Simulation summary

MgZn3Te4 [I-42m] | r2SCAN | first-step magnesium uptake by weight of starting material 10.0 %